CaZrV₂O₈ (space group I-4m2), oxygen vacancy, 8i site, fractional coordinates 0.32, 0, 0.06, growth regime where this defect forms most readily | r²SCAN with HSE06 band edges (remark: further charges may be stable) | energy of formation for net charge +2 with the electron chemical potential at the VBM: -3.76 eV | energy of formation for net charge +1 with the electron chemical potential at the VBM: -0.73 eV | energy of formation for net charge 0 with the electron chemical potential at the VBM: 2.95 eV